First-principles data

compound, symmetry, functional, Sommerfeld constant [mJ/(mol K²)]
Co₃Ru₅, Im3̄m, PBEsol+DMFT, 192.96
AuTiSi₂, P4/mmm, PBEsol+DMFT, 5.872